Calculated properties

According to vdW-DF-cx, Ba2Ir2S3O in Pm has a unit cell volume of 179.1 Å³ and a number of formula units Z of 1. At the DFT (r2SCAN) level, ZrMo<sub>2</sub>N<sub>3</sub> in P4/mmm, tetragonal shows a unit cell volume of 129.2 Å³, a number of formula units Z of 2 and a volume per atom of 10.77 Å³. At the r2SCAN+rVV10 level, SrCd2As2 in P-3m1 shows a volume of the unit cell (5 atoms) of 127.2 Å³ and a volume per atom of 25.43 Å³. At the r2SCAN+rVV10 level, PdAs<sub>2</sub> (palladium diarsenide) in C2/c, monoclinic shows a volume of the conventional unit cell of 234.6 Å³ and a number of atoms in the cell of 12. According to MACE-MPA-0 (machine-learned potential), HfGeSn<sub>2</sub>O<sub>8</sub> in Immm, orthorhombic has a cell volume of 286.4 Å³ and a number of formula units Z of 2. According to r2SCAN+D3(BJ), AlPTe<sub>2</sub>Se<sub>2</sub> in P1, triclinic has a cell volume V (6 atoms) of 175.0 Å³. At the SevenNet-l3i5 (machine-learned potential) level, Sn<sub>3</sub>SbO<sub>4</sub>F<sub>3</sub> in R3, rhombohedral shows a unit cell volume (hexagonal axes, 33 atoms) of 670.7 Å³. According to hybrid DFT (HSE06), Sr<sub>3</sub>MoO<sub>6</sub> in R-3, rhombohedral has a volume of the conventional unit cell (hexagonal axes, Z = 6) of 949.8 Å³.